1. gold tin antimonide (AuSnSb2) (#65): r2SCAN+rVV10 number of electrons in occupied 5d states per Au atom 9.6, gold 5d band centre (filled states only, Fermi level at zero) -5.03 eV, number of electrons in occupied 5s states per Sn atom 1.7, tin 5s band centre (filled states only, Fermi level at zero) -6.73 eV, number of electrons in occupied 5p states per Sn atom 2.4, tin 5p band centre (filled states only, Fermi level at zero) -3.11 eV
2. rubidium manganese iridium oxide (Rb2MnIr3O12) (#166): r2SCAN meta-GGA number of electrons in occupied 2p states per O atom 4.8, oxygen 2p band centre (filled states only, Fermi level at zero) -3.60 eV
3. Ca-Rh-Bi compound Ca8RhBi2 (#12): r2SCAN meta-GGA number of electrons in occupied 4d states per Rh atom 9.0, rhodium 4d band centre (filled states only, Fermi level at zero) -1.87 eV, number of electrons in occupied 6s states per Bi atom 1.9, bismuth 6s band centre (filled states only, Fermi level at zero) -11.21 eV, number of electrons in occupied 6p states per Bi atom 4.9, bismuth 6p band centre (filled states only, Fermi level at zero) -2.75 eV
4. sodium calcium plutonium bromide (NaCa2PuBr8) (#10): r2SCAN+U number of electrons in occupied 6d states per Pu atom 1.8, number of electrons in occupied 5f states per Pu atom 5.2, normalized first moment of the occupied Pu 5f projected density of states about the VBM -0.55 eV, number of electrons in occupied 4p states per Br atom 5.6, normalized first moment of the occupied Br 4p projected density of states about the VBM -1.77 eV
5. Y-Fe-Ru compound Y2Fe3Ru (#194): r2SCAN meta-GGA number of electrons in occupied 4d states per Y atom 2.3, yttrium 4d band centre (filled states only, Fermi level at zero) -1.94 eV, number of electrons in occupied 3d states per Fe atom 6.7, iron 3d band centre (filled states only, Fermi level at zero) -2.49 eV, number of electrons in occupied 4d states per Ru atom 7.5, ruthenium 4d band centre (filled states only, Fermi level at zero) -2.11 eV
6. yttrium palladium silicide (YPd2Si) (#62): r2SCAN meta-GGA number of electrons in occupied 4d states per Y atom 2.0, yttrium 4d band centre (filled states only, Fermi level at zero) -2.87 eV, number of electrons in occupied 4d states per Pd atom 9.3, palladium 4d band centre (filled states only, Fermi level at zero) -3.73 eV, number of electrons in occupied 3p states per Si atom 3.0, silicon 3p band centre (filled states only, Fermi level at zero) -3.59 eV
7. copper gold antimonide (Cu4AuSb) (#216): r2SCAN meta-GGA number of electrons in occupied 3d states per Cu atom 9.8, copper 3d band centre (filled states only, Fermi level at zero) -2.89 eV, number of electrons in occupied 5d states per Au atom 9.7, gold 5d band centre (filled states only, Fermi level at zero) -4.74 eV, number of electrons in occupied 5s states per Sb atom 1.8, antimony 5s band centre (filled states only, Fermi level at zero) -9.37 eV
8. Zr-Mo-Rh compound Zr6MoRh5 (#65): r2SCAN meta-GGA number of electrons in occupied 4d states per Zr atom 2.9, zirconium 4d band centre (filled states only, Fermi level at zero) -2.87 eV, number of electrons in occupied 4d states per Mo atom 5.6, molybdenum 4d band centre (filled states only, Fermi level at zero) -1.85 eV, number of electrons in occupied 4d states per Rh atom 8.3, rhodium 4d band centre (filled states only, Fermi level at zero) -3.27 eV
9. Y3As2 (P-3m1): r2SCAN+rVV10 number of electrons in occupied 4d states per Y atom 2.0, number of electrons in occupied 4s states per As atom 1.5, arsenic 4s band centre (filled states only, Fermi level at zero) -11.05 eV, number of electrons in occupied 4p states per As atom 3.9, arsenic 4p band centre (filled states only, Fermi level at zero) -3.04 eV
10. lanthanum aluminum uranium oxide (LaAlUO6) (#163): r2SCAN meta-GGA number of electrons in occupied 6d states per U atom 1.6, normalized first moment of the occupied U 6d projected density of states about the VBM -3.43 eV, number of electrons in occupied 5f states per U atom 2.4, normalized first moment of the occupied U 5f projected density of states about the VBM -1.85 eV, number of electrons in occupied 2p states per O atom 4.7, normalized first moment of the occupied O 2p projected density of states about the VBM -2.19 eV
11. rubidium calcium mercury selenide (Rb2CaHg2Se4) (#12): r2SCAN+rVV10 number of electrons in occupied 4p states per Rb atom 6.0, normalized first moment of the occupied Rb 4p projected density of states about the VBM -10.72 eV, number of electrons in occupied 5d states per Hg atom 10, normalized first moment of the occupied Hg 5d projected density of states about the VBM -6.59 eV, number of electrons in occupied 4p states per Se atom 5.1, normalized first moment of the occupied Se 4p projected density of states about the VBM -1.63 eV
12. In-Ga-Bi compound In15GaBi4 (#123): r2SCAN+rVV10 number of electrons in occupied 5s states per In atom 1.4, indium 5s band centre (filled states only, Fermi level at zero) -4.44 eV, number of electrons in occupied 5p states per In atom 1.6, indium 5p band centre (filled states only, Fermi level at zero) -3.75 eV, number of electrons in occupied 4s states per Ga atom 1.4, gallium 4s band centre (filled states only, Fermi level at zero) -5.01 eV
13. Sn3Rh2NiSc2La (#38): r2SCAN meta-GGA number of electrons in occupied 3d states per Ni atom 8.9, nickel 3d band centre (filled states only, Fermi level at zero) -2.05 eV, number of electrons in occupied 4d states per Rh atom 8.4, rhodium 4d band centre (filled states only, Fermi level at zero) -2.32 eV, number of electrons in occupied 5s states per Sn atom 1.4, tin 5s band centre (filled states only, Fermi level at zero) -7.78 eV
14. Ga2SeS2 (Imm2): r2SCAN meta-GGA number of electrons in occupied 4s states per Ga atom 1.0, normalized first moment of the occupied Ga 4s projected density of states about the VBM -8.51 eV, number of electrons in occupied 4p states per Ga atom 1.7, number of electrons in occupied 4p states per Se atom 4.5, normalized first moment of the occupied Se 4p projected density of states about the VBM -2.65 eV, number of electrons in occupied 3p states per S atom 4.5
15. scandium iridium indium silicide (Sc2Ir5InSi2) (#127): r2SCAN meta-GGA number of electrons in occupied 3d states per Sc atom 1.8, scandium 3d band centre (filled states only, Fermi level at zero) -2.91 eV, number of electrons in occupied 5d states per Ir atom 8.1, iridium 5d band centre (filled states only, Fermi level at zero) -3.30 eV, number of electrons in occupied 5s states per In atom 1.1, indium 5s band centre (filled states only, Fermi level at zero) -7.00 eV
16. CsHgIn2Br8 (R-3): r2SCAN+rVV10 number of electrons in occupied 5p states per Cs atom 6.0, normalized first moment of the occupied Cs 5p projected density of states about the VBM -8.24 eV, number of electrons in occupied 5d states per Hg atom 10, normalized first moment of the occupied Hg 5d projected density of states about the VBM -6.00 eV, number of electrons in occupied 5s states per In atom 0.9, normalized first moment of the occupied In 5s projected density of states about the VBM -7.37 eV
17. cesium sodium chromium hydride (Cs2NaCrH6) (#164): r2SCAN meta-GGA number of electrons in occupied 5p states per Cs atom 6.0, normalized first moment of the occupied Cs 5p projected density of states about the VBM -7.91 eV, number of electrons in occupied 3d states per Cr atom 4.9, normalized first moment of the occupied Cr 3d projected density of states about the VBM -0.65 eV, number of electrons in occupied 1s states per H atom 1.4, normalized first moment of the occupied H 1s projected density of states about the VBM -1.51 eV
18. silver copper rhenium oxide (AgCuRe2O8) (#12): r2SCAN+rVV10 number of electrons in occupied 2p states per O atom 4.7, normalized first moment of the occupied O 2p projected density of states about the VBM -5.35 eV
19. ammonium fluorotitanate ((NH4)2TiF6) (#164): r2SCAN+rVV10 number of electrons in occupied 2p states per F atom 5.6, normalized first moment of the occupied F 2p projected density of states about the VBM -1.13 eV
20. Al2AgIr2CrTi2 (#115): r2SCAN meta-GGA number of electrons in occupied 4d states per Ag atom 9.7, silver 4d band centre (filled states only, Fermi level at zero) -6.14 eV, number of electrons in occupied 3p states per Al atom 2.5, aluminum 3p band centre (filled states only, Fermi level at zero) -3.92 eV
21. thallium vanadium iodide (TlVI3) (#15): r2SCAN+U+rVV10 number of electrons in occupied 6s states per Tl atom 2.0, normalized first moment of the occupied Tl 6s projected density of states about the VBM -4.69 eV, number of electrons in occupied 6p states per Tl atom 0.9, number of electrons in occupied 3d states per V atom 3.7, normalized first moment of the occupied V 3d projected density of states about the VBM -0.84 eV, number of electrons in occupied 5p states per I atom 5.3
22. lanthanum zinc silicide (LaZn2Si2) (#139): r2SCAN meta-GGA number of electrons in occupied 5d states per La atom 2.5, lanthanum 5d band centre (filled states only, Fermi level at zero) -3.09 eV, number of electrons in occupied 4f states per La atom 0.2, lanthanum 4f band centre (filled states only, Fermi level at zero) -1.80 eV, number of electrons in occupied 3d states per Zn atom 9.9, zinc 3d band centre (filled states only, Fermi level at zero) -8.11 eV
23. Rh-Pt-Sn compound RhPtSn4 (#123): r2SCAN meta-GGA number of electrons in occupied 4d states per Rh atom 8.5, rhodium 4d band centre (filled states only, Fermi level at zero) -2.81 eV, number of electrons in occupied 5d states per Pt atom 9.0, platinum 5d band centre (filled states only, Fermi level at zero) -4.06 eV, number of electrons in occupied 5s states per Sn atom 1.4, tin 5s band centre (filled states only, Fermi level at zero) -7.77 eV
24. NiLi3NaTeO6 (#5): r2SCAN+U number of electrons in occupied 2p states per O atom 5.2, normalized first moment of the occupied O 2p projected density of states about the VBM -2.55 eV
25. C12H13BN8 (#4): r2SCAN+rVV10 number of electrons in occupied 2p states per C atom 2.7, normalized first moment of the occupied C 2p projected density of states about the VBM -4.95 eV, number of electrons in occupied 1s states per H atom 0.7, normalized first moment of the occupied H 1s projected density of states about the VBM -6.75 eV, number of electrons in occupied 2p states per B atom 1.5, normalized first moment of the occupied B 2p projected density of states about the VBM -6.84 eV
26. C17H23Cl2N3O2Zn (#1): r2SCAN+rVV10 number of electrons in occupied 2p states per C atom 2.8, normalized first moment of the occupied C 2p projected density of states about the VBM -4.51 eV, number of electrons in occupied 2p states per O atom 4.3, normalized first moment of the occupied O 2p projected density of states about the VBM -4.63 eV, number of electrons in occupied 3p states per Cl atom 5.7, normalized first moment of the occupied Cl 3p projected density of states about the VBM -0.73 eV
27. NaFeV2O7 (C2): r2SCAN+U number of electrons in occupied 3d states per Fe atom 5.6, normalized first moment of the occupied Fe 3d projected density of states about the VBM -5.50 eV, number of electrons in occupied 3d states per V atom 2.9, normalized first moment of the occupied V 3d projected density of states about the VBM -3.11 eV, number of electrons in occupied 2p states per O atom 4.9, normalized first moment of the occupied O 2p projected density of states about the VBM -2.14 eV
28. Mg-In-Bi compound Mg8InBi6 (#148): r2SCAN+rVV10 number of electrons in occupied 5s states per In atom 1.5, indium 5s band centre (filled states only, Fermi level at zero) -4.29 eV, number of electrons in occupied 5p states per In atom 1.6, number of electrons in occupied 6s states per Bi atom 1.8, bismuth 6s band centre (filled states only, Fermi level at zero) -10.75 eV, number of electrons in occupied 6p states per Bi atom 4.6
29. Pt-Ga-Bi compound Pt4GaBi5 (#12): r2SCAN meta-GGA number of electrons in occupied 5d states per Pt atom 9.0, platinum 5d band centre (filled states only, Fermi level at zero) -3.43 eV, number of electrons in occupied 4s states per Ga atom 1.2, gallium 4s band centre (filled states only, Fermi level at zero) -7.31 eV, number of electrons in occupied 4p states per Ga atom 2.1, number of electrons in occupied 6s states per Bi atom 1.9
30. GaSrO2Cl (#12): r2SCAN meta-GGA number of electrons in occupied 4s states per Ga atom 0.5, normalized first moment of the occupied Ga 4s projected density of states about the VBM -4.93 eV, number of electrons in occupied 4p states per Ga atom 0.7, normalized first moment of the occupied Ga 4p projected density of states about the VBM -2.83 eV, number of electrons in occupied 2p states per O atom 5.1, normalized first moment of the occupied O 2p projected density of states about the VBM -1.73 eV
31. C11H17ClO3Pd (#2): r2SCAN+rVV10 number of electrons in occupied 4d states per Pd atom 8.8, normalized first moment of the occupied Pd 4d projected density of states about the VBM -1.57 eV, number of electrons in occupied 1s states per H atom 0.7, normalized first moment of the occupied H 1s projected density of states about the VBM -5.28 eV, number of electrons in occupied 2p states per C atom 2.9, normalized first moment of the occupied C 2p projected density of states about the VBM -4.70 eV
32. vanadium manganese phosphide (VMnP) (#62): r2SCAN meta-GGA number of electrons in occupied 3d states per V atom 4.1, vanadium 3d band centre (filled states only, Fermi level at zero) -2.35 eV, number of electrons in occupied 3d states per Mn atom 5.9, manganese 3d band centre (filled states only, Fermi level at zero) -2.53 eV, number of electrons in occupied 3p states per P atom 3.8, phosphorus 3p band centre (filled states only, Fermi level at zero) -5.48 eV